Calculated properties

With r2SCAN+rVV10, we obtain for GeBi2Te4 [No. 166] (ε_[1-100] = -1.2%, uniaxial) a c-axis lattice parameter of 42.18 angstrom, a D_calc of 7.338 g/cc, an average nearest-neighbour interatomic distance of 3.016 angstrom, a shortest bond length from Te to its first coordination sphere of 2.984 angstrom, a longest Te–X distance (X = first-shell neighbor) of 3.257 angstrom and an average strain perpendicular to the loading direction of 0.388 %. As measured, unstrained GeBi2Te4 (trigonal, R-3m) has c = 41.27 Å and a density of 7.512 g/cm³ (X-ray density).
Calculations on Li3LaAs2(10-10) [No. 164] (14.9 Å thick film) with r2SCAN+D3(BJ) yield a surface energy γ of 1.39 J/m^2.
Calculations on HfNiGa [No. 189] with r²SCAN yield a compression modulus of 163 GPa.
Calculations on ZnGa2HfS6 [C2/c] with r2SCAN+rVV10 yield a D_calc of 4.68 g/cc, an energy relative to competing phases of 123 meV per atom and an E_coh per atom of 4.33 eV/atom.
Calculations on Sr2CuZn4Ga3 [P-4m2] with r²SCAN yield a number of 4p electrons per gallium atom in filled states of 3.3 and a Ga 4p-band center vs. E_F (occupied states) of -2.27 eV.
Calculations on silver substituting for indium (Ag_{In}) in CdInPSe [No. 160] with r2SCAN+rVV10, against HSE06's band edges yield a donor CTL below the CB minimum of 1.17 eV, an acceptor CTL w.r.t. VBM of 0.31 eV and a distance of the deepest charge transition level from the closer band edge of 0.61 eV.
With LDA, we obtain for BaN6(010) [No. 11] (6.5 Å thick film) a conduction band minimum below the vacuum level of 1.60 eV.
Calculations on K3Sr(BO3)2 [No. 164] with r²SCAN yield a m(O) of 0.11 μB.
Calculations on Sr2PdPuO6 [No. 148] with r²SCAN yield a hole effective density of states (Nv) at 300 K of 2.4e+19 cm^-3, an energy separation to the next valence band of the same spin of 0.16 eV and an energy separation between the spin-up and spin-down valence-band maxima of 1.34 eV.
With r2SCAN+U, we obtain for Fe3B7O13Cl [R3c] (at 600 K) a cubic anharmonic force as a percentage of the harmonic force at classical thermal displacements of 15, a four-phonon percentage of the total scattering rate of heat-carrying phonons of 8 and a coherences' conductivity κ_C as a percentage of total lattice thermal conductivity of 21.
Calculations on CsDyMnBr6 [No. 149] with r2SCAN+U+rVV10 yield a conduction-band density-of-states effective mass of 1.4 m₀, a conduction-band effective DOS at 300 K of 4.1e+19 cm^-3, an energy of the next same-spin conduction band above the lowest conduction band of 0.03 eV, an opposite-spin CB edge relative to the overall CB minimum of 0.06 eV, a m_h* of 7.5 m₀ and a density of states effective mass of holes of 6.5 m₀.
Calculations on C13H11ClN2O7 [P-1] with r2SCAN+rVV10 yield a mean net atomic charge of C from Bader analysis of 0.20 e, a mean net atomic charge of H from Bader analysis of 0.13 e, a mean net atomic charge of O from Bader analysis of -0.91 e, a mean net atomic charge of N from Bader analysis of -0.47 e and a mean net atomic charge of Cl from Bader analysis of 3.32 e.
Calculations on a neutral aluminum vacancy (V_{Al}) in ordered Ga0.5Al0.5N [No. 26] (Al-rich) with r²SCAN yield a formation energy of 9.49 eV.
With PBEsol, we obtain for K2AcScSe4 [No. 10] a lowest optical phonon frequency at Γ (imaginary shown as negative) of 59.20 cm-1, a mean clamped-ion dielectric constant of 5.920 and a directionally averaged long-wavelength refractive index of 2.433.
With HSE06, we obtain for HfRuSn [F-43m] a lowest optical phonon frequency at Γ (imaginary shown as negative) of 130.9 cm-1.
Calculations on Sm2NiMnO6 [P21/c] (at 600 K) with r2SCAN+U yield a median MFP of heat-carrying phonons of 30 nm, a κ-weighted median phonon speed of 3.1 km s⁻¹ and a median heat-carrier lifetime of 7.9 ps.